{"formula": "AgK6Br5", "sg": "C2/m, no. 12", "xc": "r2SCAN+rVV10", "conduction-band effective mass [m_0]": 1.30}
{"formula": "beta-TeO2", "sg": "Pbca", "case": "at 8 GPa", "xc": "r2SCAN+D3(BJ)", "remark": "doubtful: it relaxed to a cell whose proportions differ from the given one's by over 8%", "conduction-band effective mass [m_0]": 0.43}
{"formula": "CdCs2Br3Cl", "sg": "Immm, no. 71", "xc": "r2SCAN+rVV10", "conduction-band effective mass [m_0]": 0.48}
{"formula": "Ca4SbNTe", "sg": "Cmcm, no. 63", "xc": "r2SCAN+rVV10", "conduction-band effective mass [m_0]": 0.33}
{"formula": "NpSrKO4", "sg": "I4mm, no. 107", "xc": "r2SCAN", "conduction-band effective mass [m_0]": 3.80}
{"formula": "C13H17N3O", "sg": "P21", "xc": "r2SCAN+rVV10", "conduction-band effective mass [m_0]": 9.30}
{"formula": "Tl2Cu3FeTe4", "sg": "C222", "xc": "r2SCAN+rVV10", "conduction-band effective mass [m_0]": 0.57}
{"formula": "alluaudite-like AgNi3H2P3O12", "xc": "r2SCAN+U", "conduction-band effective mass [m_0]": 27.00}
{"formula": "RuNaP2O7", "sg": "C2, no. 5", "xc": "r2SCAN", "conduction-band effective mass [m_0]": 3.40}
{"formula": "Y4GeO8", "sg": "Pnma, no. 62", "xc": "r2SCAN", "conduction-band effective mass [m_0]": 0.55}
{"formula": "Ti2ON2", "sg": "P1", "xc": "r2SCAN", "conduction-band effective mass [m_0]": 0.98}
{"formula": "C6H8N2O3S", "sg": "P21/c", "xc": "r2SCAN+rVV10", "conduction-band effective mass [m_0]": 3.10}
{"formula": "Ca5SrTe6", "sg": "C2/m, no. 12", "xc": "r2SCAN+rVV10", "conduction-band effective mass [m_0]": 0.37}
{"formula": "Tl2TaSBr5", "sg": "I4mm", "xc": "PBEsol", "conduction-band effective mass [m_0]": 0.89}
{"formula": "CdCs4Sb2", "sg": "R-3m, no. 166", "xc": "r2SCAN+rVV10", "conduction-band effective mass [m_0]": 0.29}
{"formula": "TiHfPb2O6", "sg": "Fm-3m, no. 225", "xc": "HISS", "conduction-band effective mass [m_0]": 0.29}